DFT results

[r2SCAN+D3(BJ)-ATM] NaLi2Se8S in Imm2 (remark: doubtful: the cell and its end members may not have kept one structure): mixing energy relative to NaLi2Se9 and NaLi2S9 in the Imm2 structure = 16.28 meV/atom
[DFT-HSE06] Cs2LiTiCl6 in Immm, no. 71: computed band-gap energy = 2.56 eV
[r2SCAN+rVV10] cubic YbHg(100) on top of orthorhombic SiSe2(010) (remark: this method failed a lab check: work of separation): work of separation = 1.94 J/m2
[DFT-r2SCAN] Zr6Ir7Al16 in Fm-3m, no. 225: size of the spin moment per zirconium atom with spin-orbit interaction included = 0.16 μ_B